Calculated properties

1. orthorhombic AgRh3 [Cmmm], fixed Pd3Ag cell: DFT-PBEsol ρ(300 K) 22.4 μΩ cm
2. cubic CdSe(110) on a cubic Th3P4(110) substrate: r2SCAN+rVV10 with HSE06 band edges band offset VBM(CdSe) − VBM(Th3P4) -1.02 eV, band offset CBM(CdSe) − CBM(Th3P4) -0.174 eV
3. La2Te4O11 [C2/c], holes: r2SCAN + SOC Seebeck coefficient α for a doping density of 1e+18/cm³ at 900 K 732 μV K⁻¹, Seebeck coefficient α for a doping density of 1e+19/cm³ at 900 K 534 μV K⁻¹, Seebeck coefficient α for a doping density of 1e+20/cm³ at 900 K 338 μV K⁻¹, Seebeck coefficient α for a doping density of 1e+21/cm³ at 900 K 156 μV K⁻¹
4. tetragonal Hf2Y2GeSi [P4mm]: DFT-PBEsol ρλ along the c-axis 57.14 10⁻¹⁶ Ω m², Poisson's ratio from the Hill-averaged bulk and shear moduli 0.279, polycrystalline longitudinal elastic wave velocity v_l 4.436 km s⁻¹, aggregate shear-wave velocity V_S 2.456 km s⁻¹, Debye temperature derived from elastic moduli 291.0 K
5. rhombohedral Hg3CdSn4Se8 [R3m]: r2SCAN+D3(BJ) hole effective mass (harmonic mean over directions) 0.647 mₑ, SnHgSe2–SnCdSe2 mixing energy (R3m endmembers as reference) 0.535 meV atom⁻¹
6. skutterudite IrP3 [Im-3], P vacancy: r2SCAN with HSE06 band edges number of unpaired electrons (q = 0) 1, number of unpaired electrons (q = -1) 0.00, number of unpaired electrons (q = -2) 1
7. (112)-oriented monoclinic Rh7Nd3Sb4 surface [C2/m]: DFT-r2SCAN work function 4.12 eV
8. monoclinic Al2Mg2BaN4 [Cm]: DFT-r2SCAN rms vibrational amplitude of barium along a single axis at T = 0 K 0.035 Å, rms vibrational amplitude of magnesium along a single axis at T = 0 K 0.049 Å, rms vibrational amplitude of aluminum along a single axis at T = 0 K 0.043 Å, rms vibrational amplitude of nitrogen along a single axis at T = 0 K 0.053 Å